Formula, Space group, Functional, Result
HfGeW₂Si₂, Amm2, MACE-MPA-0 (machine-learned potential), unit-cell volume 185.9 Å³; number of formula units Z 2; volume per atom 15.49 Å³
Cu₄Ti₃Si₂, P6̄2m, GGA-PBEsol, unit-cell volume (Z = 1) 119.7 Å³; volume per atom 13.30 Å³
Rb2Hg3Te2, C2/m, r²SCAN+rVV10, unit cell volume 467.7 Å³; number of formula units Z 2
K2VBr6, Fm-3m, PET-OMat-S (machine-learned potential), volume of the conventional unit cell 1166 Å³; number of atoms in the cell 36
Mg2HgZn2Te5, R3m, PBEsol+D3(BJ), "unit cell volume (hexagonal axes, 30 atoms) 926.2 Å³"
WSTe, R3m, PET-OMAD-S+D3(BJ) (machine-learned potential), cell volume V (hexagonal axes) 172.9 Å³; number of formula units Z 3
Mg₂La₂SrBaAs₂O₁₂, P4₂/nnm, r²SCAN, conventional cell volume 468.4 Å³; number of atoms in the cell 40; volume per atom 11.71 Å³
LiMoTa₂, P4/mmm, SG4, conventional cell volume 63.13 Å³; number of formula units Z 1; volume per atom 15.78 Å³
Y₄N₂Te₃, C2/m, PET-MAD-S 1.6 (machine-learned potential), cell volume V (18 atoms) 473.1 Å³
W3MoSe12, P4, PET-MAD-S 1.6+D3(BJ) (machine-learned potential), volume of the conventional unit cell 437.6 Å³; number of formula units Z 1
PbSbAsO6, P312, LDA, volume of the conventional unit cell 119.8 Å³; number of atoms in the cell 9
Fe₂AcRaO₅, P4/mmm, r²SCAN, cell volume V 128.1 Å³; number of formula units Z 1
In₄HgSb₄Se, R3m, HSE06, unit cell volume (hexagonal axes) 1022 Å³; number of formula units Z 3
LuO₂, C2/m, LDA, volume of the conventional unit cell 139.3 Å³; number of formula units Z 4
CrGaNa₂O₄, P2/m, r²SCAN+U, unit-cell volume 81.60 Å³; number of formula units Z 1
hexagonal HgO, -, r²SCAN+rVV10, volume of the conventional unit cell 96.24 Å³; number of atoms in the cell 6
InEuBS₄, Ama2, r²SCAN+rVV10, cell volume V 590.5 Å³; number of formula units Z 4
Au₃PtCa₂, R3̄m, r²SCAN, "cell volume (hexagonal axes, Z = 3) 367.0 Å³"
Al₂InNAs₂, I4̄m2, PET-OMat-S (machine-learned potential), unit cell volume 236.1 Å³; number of atoms in the cell 12
Ga₂ZnGeN₄, I4̄2m, GGA-PBEsol, conventional cell volume 181.3 Å³; number of atoms in the cell 16
hcp Au, P6₃/mmc, GGA-PBEsol, conventional cell volume (2 atoms) 34.06 Å³; volume per atom 17.03 Å³
MgCd₄Te₅, Imm2, MACE-MPA-0 (machine-learned potential), conventional cell volume 727.8 Å³; number of atoms in the cell 20; volume per atom 36.39 Å³
NbMoCN, P4/mmm, GGA-PBEsol, volume of the unit cell 41.64 Å³; number of formula units Z 1
Nb₃Ge₂, P4/mbm, r²SCAN, volume of the conventional unit cell (10 atoms) 167.3 Å³
β-brass (ZnCu), Pm-3m, PET-OMat-S (machine-learned potential), conventional cell volume 25.92 Å³; number of atoms in the cell 2; volume per atom 12.96 Å³
ZrNiAl, P-62m, r²SCAN, volume of the unit cell 142.6 Å³; number of formula units Z 3
BeHfSi, P6₃/mmc, r²SCAN, cell volume V (6 atoms) 84.00 Å³
PdCoFe₂B₂, Pma2, PET-OMat-S (machine-learned potential), volume of the conventional unit cell (Z = 2) 116.9 Å³; volume per atom 9.746 Å³
ZrOS, P213, MACE-MPA-0 (machine-learned potential), unit cell volume 187.8 Å³; number of atoms in the cell 12; volume per atom 15.65 Å³
NiNb₃, Pm3̄n, r²SCAN, cell volume (Z = 2) 130.3 Å³; volume per atom 16.29 Å³
ZrSi5N8, F-43m, PBE0, unit-cell volume 509.3 Å³; number of formula units Z 4
Bi2Mn3O9, P2/m, r²SCAN+U, volume of the unit cell 221.8 Å³; number of atoms in the cell 14